Simulation summary

tetragonal LiCuH (P4/mmm) was studied in BEEF-vdW, where its atomic volume equals 9.6 Å^3/atom.